Simulation summary

CsLiY2O4 in R3m
functional: r2SCAN
conventional cell volume (hexagonal axes, 24 atoms): 380.4 Å³
volume per atom: 15.85 Å³

Ge4Ga4Bi4SeS3 in P3m1
functional: rev-vdW-DF2
conventional cell volume: 435.3 Å³
number of atoms in the cell: 16